DFT results

formula  symmetry  case  functional  remark  E − E_FM (reference started ferromagnetic) [meV per Fe atom]
B₄Fe₄PdPt  P4/m  antiferromagnetic order between adjacent (001) planes  LDA  doubtful: it includes the strain energy of another functional's geometry  53.24